DFT results

Ga<sub>4</sub>P<sub>3</sub>As [Cm, #8] by PBEsol -> unit cell volume 331.6 Å³, number of formula units Z 2
CaBr2 [Pnma] by r2SCAN+rVV10 -> unit cell volume (Z = 4) 327.5 Å³, volume per atom 27.29 Å³